DFT results

formula & symmetry & case & functional & Sommerfeld parameter γ [mJ/(mol K²)] \\
\hline
Zr$_{2}$CoSi$_{2}$ & Immm, No. 71 & - & PBEsol+DMFT & 8.060 \\
cubic Laves phase TiCo$_{2}$ & - & - & PBEsol+DMFT & 15.069 \\
Ti$_{2}$TaMoS$_{8}$ & Imm2, No. 44 & - & PBEsol+DMFT & 5.59 \\
Ir2Ni & P-3m1 & -0.75% biaxial strain in the (11-20) plane & PBEsol+DMFT & 10.128 \\
TaMoN & P4/nmm & - & PBEsol+DMFT & 1.791 \\
β-Cr$_{2}$N & P$\bar{3}$1m, No. 162 & -0.8% strain applied along the [0001] axis & PBEsol+DMFT & 12.183 \\
TaMo$_{3}$Se$_{6}$Te$_{2}$ & Cm, No. 8 & - & PBEsol+DMFT & 13.44 \\
ZrNi2Si2 & I4/mmm & -2% biaxial strain in the (100) plane & PBEsol+DMFT & 5.905 \\
BaNiZnH$_{6}$ & P$\bar{6}$m2, No. 187 & - & PBEsol+DMFT & 2.052 \\
CrCo$_{6}$Sn & P4/mmm, No. 123 & - & PBEsol+DMFT & 38.376 \\
Zr6FeBi2 & P-62m & - & PBEsol+DMFT & 24.723 \\
Zr$_{3}$VIn$_{2}$C$_{2}$ & P3m1, No. 156 & - & PBEsol+DMFT & 9.320 \\